{"compound": "Be2Sn2AsP3", "space_group": "C2", "system": "In on Sn's site", "method": "the study of a defect (r2SCAN, against HSE06's band edges)", "defect's formation energy in mid-gap, under the growth that favours it [eV]": 0.21, "defect's formation energy in mid-gap on its cheapest site, under the growth that favours it [eV]": 0.21}